First-principles data

At the SevenNet-0+D3(BJ) (machine-learned potential) level, cubic ZnTiF6 (zinc titanium fluoride) (Fm-3m) shows a cell volume (Z = 4) of 480.8 Å³.
According to LAK, ZrInSi2 (P4/mmm) has a unit-cell volume (4 atoms) of 74.80 Å³.